At the r2SCAN+U level, tetragonal ZnFe₂F₆ in No. 136 shows a net moment of 0.00 μB per formula unit.
At the PBE+U level, monoclinic Cs₃CoFeO₅ in No. 6 shows a total magnetic moment of 0.00 μB per formula unit.
According to r2SCAN, NiMn3Se4 in Pmn21 has a total spin moment of 3.00 μB/formula unit.
According to AM05, cubic BaSrCrBiSe₆ in No. 216 (remark: another spin order may be lower) has a net moment of 2.32 μB per formula unit.
At the r2SCAN+rVV10 level, monoclinic Ag₂CdGeTe₃Se in No. 8 shows a magnetic moment of 0.00 μB/formula unit.
According to r2SCAN, Pd15PtSn4 in P4/mmm has a total magnetic moment of 0.00 μB per formula unit.
According to r2SCAN+rVV10, orthorhombic BaSbO₂Cl in No. 63 has a net moment per formula unit of 0.00 μB.
According to r2SCANh, rhombohedral La₄Ti₃O₁₂ in No. 155 has a magnetic moment of 0.00 μB/formula unit.
At the r2SCAN+rVV10 level, As4S5 in P21/m shows a net magnetic moment of 0.00 μB/formula unit.
According to r2SCAN, PtAu in R3m has a net magnetic moment of 0.00 μB/formula unit.
According to r2SCAN, CuBe3 in R3m has a magnetic moment of 0.00 μB/formula unit.
According to r2SCAN, tetragonal Y₁₉Hf₂N₂₃ in No. 123 (remark: the magnetic order is undecided) has a total spin moment of 0.70 μB/formula unit.
At the vdW-DF-C09 level, monoclinic MnPSe₄ in No. 12 shows a net moment of 2.14 μB/formula unit.
At the r2SCAN+rVV10 level, monoclinic RbAuCl₂ in No. 12 shows a total spin moment per formula unit of 0.00 μB.
At the WC level, CrZrCN in P4/mmm (remark: not the ground state) shows a net moment per formula unit of 2.52 μB.
According to r2SCAN, Cs3GaOS2 in P21/c has a magnetic moment of 0.00 μB/formula unit.
According to r2SCAN, monoclinic Sr₂YSbO₆ in No. 12 has a total spin moment per formula unit of 0.00 μB.
According to PBEsol, ThNiGeSi in Cmcm has a magnetic moment per formula unit of 0.00 μB.
According to r2SCAN, cubic Ir₃In₃Ge₄ in No. 229 has a magnetic moment of 0.00 μB/formula unit.
At the PBEsol level, ScTi4CoPd14 in P4/mmm (remark: the magnetic order is undecided) shows a magnetic moment per formula unit of 1.11 μB.
At the PBEsol level, tetragonal TaMoCo₄Al₂ in No. 123 (remark: another spin order may be lower) shows a net magnetic moment per formula unit of 4.42 μB.
According to PBE, rhombohedral Li₂IrMoO₆ in No. 148 (remark: another spin order may be lower) has a total magnetic moment per formula unit of 0.99 μB.
According to LDA, MnCoGe in P63/mmc has a net moment of 2.56 μB per formula unit.
At the r2SCAN+D3(BJ)-ATM level, monoclinic Mg₂V₂I₃Br₅ in No. 8 (remark: not the ground state) shows a total magnetic moment per formula unit of 6.0 μB.